According to r2SCAN, the Hf-Zr-Nb compound HfZr3Nb [P-1] has a cell volume (Z = 2) of 220.1 Å³.
According to rev-vdW-DF2, the ruthenium selenide RuSe2 [C2/m] has a cell volume of 470.8 Å³ and a number of formula units Z of 8.
According to PET-OMat-S (machine-learned potential), the Mo-Fe-Ir compound MoFeIr2 [I-4m2] has a cell volume (8 atoms) of 109.8 Å³ and a volume per atom of 13.72 Å³.
At the r2SCAN level, the barium lanthanum copper oxide BaLaCu2O6 [P4/mmm] shows a cell volume (10 atoms) of 117.6 Å³.
At the PBE+U level, As2V2O7 [P21/c] shows a cell volume (22 atoms) of 284.9 Å³ and a volume per atom of 12.95 Å³.
According to r2SCAN, the magnesium cadmium selenide MgCdSe2 [P-6m2] has a cell volume (4 atoms) of 104.9 Å³.
At the r2SCAN level, the tungsten carbide W3C2 [Amm2] shows a cell volume of 1851 Å³ and a number of atoms in the cell of 160.
At the r²SCAN+rVV10 level, the magnesium cadmium sulfide Mg2Cd3S5 [P3m1] shows a cell volume of 239.7 Å³ and a number of formula units Z of 1.
At the r2SCAN level, the cobalt fluoride CoF4 [P21/c] shows a cell volume of 121.9 Å³ and a number of formula units Z of 2.
At the r2SCAN level, Ge2O6SnZr [Fm-3m] shows a cell volume (Z = 4) of 534.4 Å³ and a volume per atom of 13.36 Å³.
At the r2SCAN level, MgZn3O4 [R3m] shows a cell volume (hexagonal axes, 24 atoms) of 283.9 Å³.
According to r2SCAN, the Y-Mn-Ga compound YMnGa [Amm2] has a cell volume (Z = 10) of 615.0 Å³.